DFT results

Formula, Symmetry, Functional, Unit cell volume (36 atoms) [Å³]
orthorhombic RuPd3Ir2Si3, Ima2, DFT-PBEsol, 499.3